Computed values

crystal; space group; case; method; result; measured
HfO2; C2/m; -; r2SCAN+D3(BJ)-ATM; "average high-frequency dielectric constant 3.735; static refractive index n(0) averaged over directions 1.933"; HfO2 (phase not stated): electronic permittivity = 4 (refractive index squared), refractive index = 2.08 (at 480 nm)
tetragonal LaIrGeN; P4/nmm; -; r2SCAN; K0 157 GPa; -
triclinic Na₂CaP₂O₇; P1̄; electrons; HSE06+SOC; "peak thermoelectric power factor per relaxation time at 300 K 3.0 ×10¹⁰ W/(m K² s); peak thermoelectric power factor per relaxation time at 600 K 8.4 ×10¹⁰ W/(m K² s); peak thermoelectric power factor per relaxation time at 900 K 15 ×10¹⁰ W/(m K² s)"; -
monoclinic NbMo₂Se₄Te₂; Cm; sheet, 1 layer; HSE06+D3(BJ); vacuum work function 5.3 eV; -